Computed values

1. Co4Ir5 (Immm): r2SCAN, with independent particles extinction coefficient k of the film at 193 nm 1.89, film RI at 193 nm 1.04
2. Pd2SbTe (P-6m2): r2SCAN+rVV10, with independent particles extinction coefficient k of the film at 193 nm 1.86, film RI at 193 nm 1.30, thickness for OD 3 at 193 nm 59 nm
3. Mn3Al5 (I4/mmm): r2SCAN, with independent particles extinction coefficient k of the film at 193 nm 2.57, film RI at 193 nm 1.25, thickness for OD 3 at 193 nm 43 nm
4. CaSc4O6 (Cmcm): r2SCAN, with independent particles extinction coefficient k of the film at 193 nm 0.62, film RI at 193 nm 2.44, thickness for OD 3 at 193 nm 167 nm
5. Magnéli phase V6O11: r2SCAN+rVV10, with independent particles extinction coefficient k of the film at 193 nm 1.22, film RI at 193 nm 2.15
6. Sc3MgAg4 (P4/mmm): r2SCAN, with independent particles extinction coefficient k of the film at 193 nm 2.09, film RI at 193 nm 1.48, thickness for OD 3 at 193 nm 52 nm
7. wolframite-type manganese molybdate: r2SCAN+U with the gap of HSE06, with independent particles extinction coefficient k of the film at 193 nm 1.20, film RI at 193 nm 1.97
8. LiTiSi2O6 clinopyroxene (C2/c): r2SCAN with the gap of HSE06, with independent particles extinction coefficient k of the film at 193 nm 0.00, film RI at 193 nm 1.88
9. FeGa2N3 (Pmn2_1): r2SCAN with the gap of HSE06, with independent particles extinction coefficient k of the film at 193 nm 0.86, film RI at 193 nm 2.12